At the PBEsol+DMFT level, Ti2TaAl5 [Pmmm] shows a maximum PM-phase persistent d-shell moment of 0.084 μ_B, an instantaneous d-shell moment (maximum over sites) of 1.629 μ_B and a quasiparticle mass enhancement 1/Z of 1.096.
According to PBEsol+DMFT, Fe2MnCo5Al4 [I4/mmm] has a maximum PM-phase persistent d-shell moment of 2.554 μ_B and an instantaneous d-shell moment (maximum over sites) of 2.769 μ_B.
At the PBEsol+DMFT level, the Nb_Ta defect in Co1 Ta2 [I4/mcm, no. 140] (substituted fraction x = 1/16) shows a maximum PM-phase persistent d-shell moment of 0.097 μ_B and an instantaneous d-shell moment (maximum over sites) of 1.735 μ_B.
According to PBEsol+DMFT, the V_Co^{×} defect in Co8 Mn3 Si5 [Pm-3m, no. 221] (supercell of 32 atoms) has a maximum PM-phase persistent d-shell moment of 3.396 μ_B and an instantaneous d-shell moment (maximum over sites) of 3.575 μ_B.
At the PBEsol+DMFT level, Cr1 In3 Ni2 O6 [C2/m, no. 12] shows a maximum PM-phase persistent d-shell moment of 1.738 μ_B and an instantaneous d-shell moment (maximum over sites) of 2.008 μ_B.
According to PBEsol+DMFT, Li substituting for Nb in WC-type NbN [P-6m2] (1 in 18) has a maximum PM-phase persistent d-shell moment of 0.107 μ_B and an instantaneous d-shell moment (maximum over sites) of 1.579 μ_B.
At the PBEsol+DMFT level, Co1 Pt2 Sc3 [P4/mmm, no. 123] (biaxial ε∥ = +1.5%, (001) plane) shows a maximum PM-phase persistent d-shell moment of 0.540 μ_B, an instantaneous d-shell moment (maximum over sites) of 1.526 μ_B and a quasiparticle mass enhancement 1/Z of 1.519.
According to PBEsol+DMFT, Co1 Mo1 Pt6 [P4/mmm, no. 123] (remark: not the ground state) has a maximum PM-phase persistent d-shell moment of 1.805 μ_B and an instantaneous d-shell moment (maximum over sites) of 1.935 μ_B.